First-principles data

| Compound | Symmetry | Theory | Remark | Result |
|---|---|---|---|---|
| tetragonal CuInCl4 | I-4 | HSE06 hybrid DFT | doubtful: it relaxed to a cell whose proportions differ from the given one's by over 8% | cell volume V (Z = 2) 361.7 Å³; volume per atom 30.14 Å³ |
| AgCu(SeO4)2 | P-1 | r²SCAN+U | - | cell volume V 160.1 Å³; number of formula units Z 1 |